Calculated properties

intermetallic Co2Pt2CuRu2 in Pm by DFT (r2SCAN) -> mean distance from the Pt site to its 12 nearest neighbours 2.742 Å